Calculated properties

| compound | symmetry | method | unit cell volume [Å³] | number of formula units Z |
|---|---|---|---|---|
| ZnGd₂BaO₅ | Pnma | r2SCAN meta-GGA | 514.1 | 4 |